Calculated properties

TiTaH4 (I41/amd), element: H by PET-MAD, harmonic, on a structure that the potential relaxed and DFT didn't → edge ratio ν_high/ν_low of the lowest-lying vibrational band gap predicted by an ML potential (1 for a gapless spectrum) 4.48, zero-point energy from a machine-learned potential 165.2 meV per atom, vibrational contribution to the entropy at T = 298 K (ML potential) 75.0 J/(mol K), centroid of the H partial VDOS from a machine-learned force field (MLFF) 1253 cm^-1, average spring constant of hydrogen atoms from a machine-learned force field (MLFF) 94 N/m
CSiGe2 (P-4m2) by PET-OMAD-S (machine-learned potential) → lowest q = 0 optical phonon frequency ν_opt (minus sign if imaginary) 135.1 cm^-1, directionally averaged linear coefficient of thermal expansion (CTE) at room temperature 5.050 10⁻⁶/K, Grüneisen parameter at room temperature 0.824, Cp at room temperature 79.64 J/(mol K), entropy at 298.15 K 84.60 J/(mol K)
K4Mg4SbP3 (#107) by PET-OMAD-S (machine-learned potential) → directionally averaged linear coefficient of thermal expansion (CTE) at room temperature 23.27 10⁻⁶/K, Grüneisen parameter at room temperature 1.260, Cp at room temperature 287.8 J/(mol K), entropy at 298.15 K 406.4 J/(mol K)
Ag2BiTeI3 (#6) by r2SCAN+rVV10, harmonic → first phonon band gap edge ratio from r2SCAN (upper/lower, 1 when there is no gap) 1, vibrational zero-point energy at the r²SCAN level 14.7 meV per atom, phonon entropy at 298 K calculated with r2SCAN 371.7 J/(mol K), harmonic vibrational heat capacity at 298 K calculated with r2SCAN 172.2 J/(mol K)
elpasolite CLYB (Cs2LiYBr6) by PBEsol, harmonic → highest phonon frequency calculated with PBEsol 244 cm^-1, most negative phonon frequency (PBEsol, 0 if no imaginary modes) 0 cm^-1, lowest zone-centre optic phonon wavenumber calculated with PBEsol (negative when imaginary) 15 cm^-1, PBEsol harmonic phonon heat capacity CV at 298 K 243 J/(mol K), octahedral tilt mode frequency (PBEsol, negative if imaginary) 15 cm^-1
NaZnP (sodium zinc phosphide) (#129) by PBEsol → entropy at 298.15 K 96.27 J/(mol K)
intermetallic SrTmPb (#139) by PET-OMat, quasi-harmonic to first order, at constant pressure (on a structure that the potential relaxed and DFT didn't) → MLIP-predicted specific heat at constant pressure at room temperature 75.3 J/(mol K)
fluorite-type CuAl2 (Fm-3m) by PBEsol → lowest q = 0 optical phonon frequency ν_opt (minus sign if imaginary) 268.1 cm^-1, directionally averaged linear coefficient of thermal expansion (CTE) at room temperature 11.53 10⁻⁶/K, Grüneisen parameter at room temperature 1.530, Cp at room temperature 68.79 J/(mol K), entropy at 298.15 K 75.84 J/(mol K); vs expt.: CuAl2 (I4/mcm): linear thermal expansion coefficient = 16.1 10⁻⁶/K, heat capacity = 73.56 J/(mol K) (290 to 373 K, mean over 17-100 C)
MgCdTe2 (P-4m2) by PET-OMAD-S (machine-learned potential) → directionally averaged linear coefficient of thermal expansion (CTE) at room temperature 6.591 10⁻⁶/K, Grüneisen parameter at room temperature 0.633, Cp at room temperature 96.12 J/(mol K), entropy at 298.15 K 175.88 J/(mol K)
Li2Ni2CoO5 (lithium nickel cobalt oxide) (#12) by PBEsol, harmonic, at constant volume → PBEsol harmonic phonon heat capacity CV at 298 K 196 J/(mol K)
GaAl2P3 (gallium aluminum phosphide) (#156) by PBEsol → lowest q = 0 optical phonon frequency ν_opt (minus sign if imaginary) 78.50 cm^-1, directionally averaged linear coefficient of thermal expansion (CTE) at room temperature 3.346 10⁻⁶/K, linear thermal expansion coefficient perpendicular to the c axis at room temperature 3.312 10⁻⁶/K, linear expansion coefficient α∥c at room temperature 3.412 10⁻⁶/K, Grüneisen parameter at room temperature 0.503, Cp at room temperature 126.36 J/(mol K)
MgMnB4 (Pbam) by a learned potential, quasi-harmonic to first order, at constant pressure, on a structure that the potential relaxed and DFT didn't → MLIP-predicted specific heat at constant pressure at room temperature 95.4 J/(mol K)
La2CoMnO6 (R-3) by PBEsol, harmonic, at constant volume → PBEsol harmonic phonon heat capacity CV at 298 K 203 J/(mol K)
Y2LuB6 (yttrium lutetium boride) (#166) by PET-OMAD-S (machine-learned potential) → directionally averaged linear coefficient of thermal expansion (CTE) at room temperature 11.08 10⁻⁶/K, Grüneisen parameter at room temperature 2.108, Cp at room temperature 165.87 J/(mol K), entropy at 298.15 K 150.03 J/(mol K)
SrPd2Si2 (I4/mmm) by PET-OMAD-S (machine-learned potential) → lowest q = 0 optical phonon frequency ν_opt (minus sign if imaginary) 110.3 cm^-1, directionally averaged linear coefficient of thermal expansion (CTE) at room temperature 14.27 10⁻⁶/K, Grüneisen parameter at room temperature 1.913, Cp at room temperature 118.85 J/(mol K), entropy at 298.15 K 164.05 J/(mol K)
SrScO(BO3) (Pnma) by r2SCAN, harmonic → first phonon band gap edge ratio from r2SCAN (upper/lower, 1 when there is no gap) 1.04, vibrational zero-point energy at the r²SCAN level 83.7 meV per atom, phonon entropy at 298 K calculated with r2SCAN 122.5 J/(mol K)
InGaO2 (R-3m) by PBEsol → lowest q = 0 optical phonon frequency ν_opt (minus sign if imaginary) 59.69 cm^-1, directionally averaged linear coefficient of thermal expansion (CTE) at room temperature 9.309 10⁻⁶/K, linear thermal expansion coefficient perpendicular to the c axis at room temperature 10.16 10⁻⁶/K, linear expansion coefficient α∥c at room temperature 7.605 10⁻⁶/K, Grüneisen parameter at room temperature 1.492, Cp at room temperature 82.60 J/(mol K)
YNi2B2C (yttrium nickel borocarbide) (#139) by PBEsol → lowest q = 0 optical phonon frequency ν_opt (minus sign if imaginary) 137.9 cm^-1, directionally averaged linear coefficient of thermal expansion (CTE) at room temperature 7.015 10⁻⁶/K, Grüneisen parameter at room temperature 1.400, Cp at room temperature 115.14 J/(mol K), entropy at 298.15 K 115.38 J/(mol K)
ScBSe3 (#12), element: B by a learned potential, harmonic, on a structure that the potential relaxed and DFT didn't → edge ratio ν_high/ν_low of the lowest-lying vibrational band gap predicted by an ML potential (1 for a gapless spectrum) 1.1, zero-point energy from a machine-learned potential 46.0 meV per atom, vibrational contribution to the entropy at T = 298 K (ML potential) 148.5 J/(mol K), centroid of the B partial VDOS from a machine-learned force field (MLFF) 569 cm^-1, √⟨u²⟩ per Cartesian direction for B at T = 298 K (machine-learned force field) 0.102 Å
wurtzite boron phosphide (BP) by PBEsol → lowest q = 0 optical phonon frequency ν_opt (minus sign if imaginary) 209.6 cm^-1, directionally averaged linear coefficient of thermal expansion (CTE) at room temperature 2.793 10⁻⁶/K, linear thermal expansion coefficient perpendicular to the c axis at room temperature 2.715 10⁻⁶/K, linear expansion coefficient α∥c at room temperature 2.949 10⁻⁶/K, Grüneisen parameter at room temperature 0.674, Cp at room temperature 29.42 J/(mol K); vs expt.: BP (zincblende, F-43m): linear thermal expansion coefficient = 2.94 10⁻⁶/K, linear thermal expansion coefficient = 3.65 10⁻⁶/K, heat capacity = 7.5 cal/(mol K)
Li2SiN2 (#122) by a learned potential, harmonic, on a structure that the potential relaxed and DFT didn't → edge ratio ν_high/ν_low of the lowest-lying vibrational band gap predicted by an ML potential (1 for a gapless spectrum) 1.07, zero-point energy from a machine-learned potential 95.9 meV per atom, vibrational contribution to the entropy at T = 298 K (ML potential) 54.5 J/(mol K)
KLiHfTe3 (Cmcm) by PBEsol, harmonic, at constant volume → PBEsol harmonic phonon heat capacity CV at 298 K 141.6 J/(mol K)
CaAu2Si2 (calcium gold silicide) (#139) by PBEsol, quasi-harmonic to first order, at constant pressure, with the electrons' part, if any → heat capacity at constant pressure at 300 K by PBEsol 120.5 J/(mol K)
LaTeBr (#62) by a learned potential, quasi-harmonic to first order, at constant pressure, on a structure that the potential relaxed and DFT didn't → MLIP-predicted specific heat at constant pressure at room temperature 74.7 J/(mol K)